Crystal & Space group & Method & Result \\
\hline
trigonal Li2Zn2W2O9 & P-3c1 & r2SCAN+rVV10 & D_calc 6.85 g/cc; decomposition energy (negative if stable) 31 meV/atom; atomization energy per atom 5.48 eV per atom \\
orthorhombic Cs2Te2 & Cmce & r2SCAN+rVV10 & D_calc 4.73 g/cc; decomposition energy (negative if stable) 35 meV/atom; atomization energy per atom 2.71 eV per atom \\
orthorhombic Ba2Re2O9 & Pnma & r2SCAN & D_calc 6.02 g/cc; atomization energy per atom 5.81 eV per atom \\
tetragonal LiTiGa6 & P4/mmm & r2SCAN & D_calc 6.32 g/cc; decomposition energy (negative if stable) 88 meV/atom; atomization energy per atom 3.14 eV per atom; D(EF) 0.40 per eV per atom \\
hexagonal Bi2Cu2Se5 & P63/mmc & r2SCAN+rVV10 & D_calc 7.06 g/cc; decomposition energy (negative if stable) 89 meV/atom; atomization energy per atom 3.22 eV per atom; D(EF) 0.25 per eV per atom \\
rhombohedral Sc3Ge2 & R3m & r2SCAN & D_calc 4.66 g/cc; decomposition energy (negative if stable) 37 meV/atom; atomization energy per atom 4.85 eV per atom; D(EF) 0.53 per eV per atom \\
U4Os7Be6 & Im-3m & r2SCAN & D_calc 15.62 g/cc; decomposition energy (negative if stable) 119 meV/atom; atomization energy per atom 6.13 eV per atom; D(EF) 0.81 per eV per atom \\
monoclinic BaMg2S3 & C2/m & r2SCAN+rVV10 & D_calc 3.52 g/cc; decomposition energy (negative if stable) 74 meV/atom; atomization energy per atom 4.38 eV per atom \\
rhombohedral Bi6ZrO12 & R-3 & r2SCAN & D_calc 8.78 g/cc \\
tetragonal WS & I41md & r2SCAN & D_calc 12.42 g/cc; average nearest-neighbor distance 2.449 Å; unit-cell edge length a 3.215 Å; c-axis lattice parameter 11.17 Å; mean W-site bond distance (CN = 6) 2.457 Å \\
rhombohedral Zn6SbBrO12 & R-3 & r2SCAN+rVV10 & D_calc 5.93 g/cc; decomposition energy (negative if stable) 137 meV/atom; atomization energy per atom 3.57 eV per atom \\
tetragonal Ca2Ni3RhSb4 & P-4m2 & r2SCAN & D_calc 6.99 g/cc \\